Computed values

When indium orthophosphate (space group F-43m) is calculated with HSE06, the unit-cell volume (Z = 4) is 533.9 Å³.

We ran rMS-RPBEl on TiNbC2 (space group P-6m2) and found that its unit-cell volume (Z = 1) is 50.82 Å³.

When potassium ozonide (space group I4/mcm) is calculated with r²SCAN+U, the unit-cell volume (Z = 8) is 524.2 Å³ and the volume per atom is 16.38 Å³.

When mercury(II) sulfide (space group Pmmn) is calculated with PBEsol, the unit-cell volume (Z = 6) is 334.5 Å³ and the volume per atom is 27.87 Å³.